Computed values

At the DFT-r2SCAN level, CaMn2C2 [I4/mmm] shows an unscreened plasma frequency of 3.53 eV, a root-mean-square Fermi velocity of 4.85 ×10⁵ m/s, a ρλ of 19.5 ×10⁻¹⁶ Ω m², a lowest Drude plasma frequency of 1.22 eV, a max. plasma freq. of 4.23 eV and a ρ × λ (best axis) of 13.5 ×10⁻¹⁶ Ω m². According to DFT-r2SCAN, Pu2C3-type Yb<sub>2</sub>C<sub>3</sub> has a σ<sub>abs</sub>/V for a small spherical nanoparticle in water at λ = 400–700 nm of 42 μm²/μm³ and a σ<sub>abs</sub>/V for a small spherical nanoparticle in water at λ = 700–1350 nm of 8.6 μm²/μm³. According to r2SCAN with HSE06 band edges, a calcium-on-scandium antisite defect (CaSc) in CaSc<sub>2</sub>O<sub>4</sub> [Fd-3m] (in the growth that favours it most) (remark: further charges may be stable) has a formation energy (charge +1, Fermi level at VBM) of 2.58 eV, a formation energy (charge 0, Fermi level at VBM) of 1.99 eV and a formation energy (charge -1, Fermi level at VBM) of 2.83 eV. At the r2SCAN+rVV10 level, amorphous Se-Ge-Si (36 at.% Ge and 14 at.% Si, balance Se) (remark: a learned potential made the glass) shows a dielectric constant (electronic part) of 10.3 and an ε(0) of 16.4. At the r2SCAN+U level, La2CoGaO6 [R-3] shows a mean onsite force constant of the lanthanum atoms of 185 N/m, a mean onsite force constant of the cobalt atoms of 446 N/m, a mean onsite force constant of the gallium atoms of 279 N/m and a mean onsite force constant of the oxygen atoms of 184 N/m. According to r2SCAN with HSE06 band edges, a native oxygen interstitial (O<sub>i</sub>) in ordered Mg<sub>0.75</sub>Zn<sub>0.25</sub>O [Pmmm] has an E<sub>ZPL</sub> (hole capture, initial charge -1) of 3.93 eV, a lattice reorganization energy λ (h⁺ capture, initial q = -1) of 2.46 eV, an E<sub>em</sub> (radiative h⁺ capture, initial charge -1) of 1.47 eV and a spectral width of the emission at T = 300 K (h⁺ capture, initial q = -1) of 0.96 eV. At the DFT-r2SCAN level, MgS [R3m] (at 600 K) shows a phonon frequency below which 50% of the heat is carried for a grain size of 100 nm of 113 cm⁻¹ and a phonon frequency below which 90% of the heat is carried for a grain size of 100 nm of 205 cm⁻¹. According to r2SCAN+rVV10, RbAg2AsS4 [I222] has an energy above the ground-state hull of 0.0 meV/atom, an E<sub>coh</sub> of 3.28 eV/atom and a calculated density of 4.36 g/cm³. At the DFT-r2SCAN level, Ru4Ir5Zn [P4/mmm] shows a formation enthalpy of -0.07 eV/atom. According to r2SCAN+rVV10, ordered CaSe<sub>0.75</sub>S<sub>0.25</sub> [P4/mmm] has a 1D u<sub>rms</sub>(Ca) at 298 K of 0.094 Å, a 1D u<sub>rms</sub>(Se) at 298 K of 0.087 Å and a 1D u<sub>rms</sub>(S) at 298 K of 0.092 Å. According to DFT-HSE06, La<sub>5</sub>Gd<sub>3</sub>O<sub>12</sub> (01-1) [P1] (top layer LaO, then O, from the bulk band edges) has a valence band maximum below the vacuum level of 5.14 eV. According to r2SCAN+rVV10 with HSE06 band edges, a strontium substitutional on rubidium (SrRb) in RbTi<sub>2</sub>Br<sub>9</sub> [P2/c] (in equilibrium with the phases into which the crystal would decompose) (remark: further charges may be stable) has a formation energy ΔE<sub>f</sub> with the Fermi level at the center of the bandgap of 0.28 eV.